DFT results

1. SrHgP2S6 (P312): r2SCAN+rVV10 unit-cell volume (10 atoms) 249.0 Å³
2. Ba4Pd2SnO8 (Immm): HSE06 unit cell volume (30 atoms) 481.2 Å³
3. BaCu2As4 (Fddd): r2SCAN+rVV10 unit-cell volume 1228 Å³, number of atoms in the cell 56
4. Ag2HgSnTeSe3 (Cm): HSE06 volume of the unit cell (16 atoms) 475.2 Å³
5. PbSnSeTe (P4/mmm): revTPSS cell volume V 122.8 Å³, number of atoms in the cell 4, volume per atom 30.71 Å³
6. RuIrNi4Al2C (P4/mmm): PBEsol volume of the unit cell 207.4 Å³, number of atoms in the cell 18
7. InAl2P3 (Cc): r2SCAN cell volume (Z = 4) 529.0 Å³
8. ordered Al0.25Ga0.75P (P-43m): PBEsol unit cell volume (8 atoms) 161.5 Å³
9. Bi2In2GaSbSe9 (Cm): PET-OMat-S+D3(BJ) (machine-learned potential) cell volume (Z = 2) 772.3 Å³
10. CsRb3Ba4As2Sb2 (I4mm): HSE06 cell volume V (24 atoms) 1160 Å³
11. V2PdAuS4 (P312): PBEsol cell volume V 378.1 Å³, number of formula units Z 3
12. Y3ZnNiCuAl3 (P-6): PBEsol cell volume (9 atoms) 167.7 Å³
13. RbOsTeO6 (P312): r2SCAN unit cell volume 150.6 Å³, number of formula units Z 1
14. A15 V3Ga (Pm-3n): HSE06 volume of the unit cell (8 atoms) 106.3 Å³
15. Ca2Co2GeC (Immm): r2SCAN unit-cell volume (Z = 2) 208.0 Å³
16. LuHOSe (P2_1/m): MACE-MPA-0 (machine-learned potential) unit-cell volume (8 atoms) 127.8 Å³, volume per atom 15.97 Å³
17. K2MnCl6 (Fm-3m): r2SCAN+U volume of the conventional unit cell (36 atoms) 915.1 Å³
18. InAu2Sb (Pmmn): PBEsol cell volume V (8 atoms) 179.6 Å³, volume per atom 22.45 Å³
19. Ba2FeUO6 (Fm-3m): r2SCAN+U conventional cell volume 588.8 Å³, number of formula units Z 4
20. Cu2InAlSSe3 (P1): r2SCAN unit cell volume 177.3 Å³, number of formula units Z 1, volume per atom 22.17 Å³
21. BaSrZrSnO6 (F-43m): rigid-ion Morse (force field) unit cell volume 566.5 Å³, number of atoms in the cell 40
22. Bi4TeSe4S (R-3m): r2SCAN+rVV10 cell volume (hexagonal axes) 883.8 Å³, number of formula units Z 3, volume per atom 29.46 Å³
23. RbMgN3O6 (R3): r2SCAN cell volume V (hexagonal axes) 415.1 Å³, number of formula units Z 3, volume per atom 12.58 Å³
24. Hg3ZnS2Te2 (P3m1): Stillinger-Weber (force field) volume of the unit cell 222.0 Å³, number of formula units Z 1
25. Rh4NiPt5 (P3m1): PBEsol volume of the unit cell 141.4 Å³, number of atoms in the cell 10
26. SiGe (P3m1): LDA unit cell volume 164.5 Å³, number of atoms in the cell 8
27. Sr3CrO5 (Pmmm): r2SCAN+U unit cell volume (9 atoms) 125.2 Å³, volume per atom 13.91 Å³
28. BaSr2Nb2O8 (R-3m): HSE06 volume of the conventional unit cell (hexagonal axes) 631.8 Å³, number of atoms in the cell 39
29. Li3O (P-3m1): r2SCAN unit-cell volume 912.0 Å³, number of formula units Z 20
30. InSbSeTe2 (R3m): PET-OMAD-S+D3(BJ) (machine-learned potential) unit-cell volume (hexagonal axes) 407.0 Å³, number of formula units Z 3
31. Na2AuBi (Cmcm): r2SCAN cell volume 427.8 Å³, number of formula units Z 4
32. Al3As2Sb (Pmn2_1): r2SCAN conventional cell volume 299.1 Å³, number of atoms in the cell 12